DFT results

| Crystal | Space group | Method | Cerium 5d occupation number per atom | Ce 5d-band center vs. VBM (occupied states) [eV] | Cerium 4f occupation number per atom | Ce 4f-band center vs. VBM (occupied states) [eV] | Cobalt 3d occupation number per atom | Co 3d-band center vs. VBM (occupied states) [eV] |
|---|---|---|---|---|---|---|---|---|
| Ce6CoBr10 | #2 | r2SCAN+rVV10 | 1.8 | -3.10 | 1.2 | -0.63 | 7.7 | -2.12 |